Calculated properties

[optPBE-vdW] tetragonal HfPtPd2 [P4/mmm, no. 123], neutral Hf_{Pt} defect, 32-atom supercell (remark: doubtful: the average over energy may be far from the value at the Fermi level itself, and can even change the other way): near-Fermi-level density of states (DOS, window half-width ≈ 0.4 eV) = 0.354 states/eV per atom
[HSE06] tetragonal CaZn3Ga [I4mm, no. 107]: near-Fermi-level density of states (DOS, window half-width ≈ 0.4 eV) = 0.339 states/eV per atom
[r2SCAN] PtNi15 [P-6m2]: near-Fermi-level density of states (DOS, window half-width ≈ 0.4 eV) = 1.333 states/eV per atom, spin polarization near the Fermi level = -78.30 %, largest local spin magnetic moment μ_spin = 0.819 μ_B
[PBEsol] WSi5C6 [P3m1]: near-Fermi-level density of states (DOS, window half-width ≈ 0.4 eV) = 0.181 states/eV per atom, arithmetic mean of the Voigt and Reuss shear moduli = 153.5 GPa, Hill Young's modulus EH = 376.0 GPa, elastic stiffness c11 = 468.1 GPa, elastic stiffness c12 = 125.9 GPa, elastic stiffness c13 = 84.92 GPa